DFT results

PBEsol, with HSE06's band energies run on Mg2Al2Te2Se3 in P-3m1 finished: hole weighted mobility μ_w (mobility × DOS mass^(3/2)) = 18 cm²/(V s), basal-plane μ_p = 29 cm²/(V s)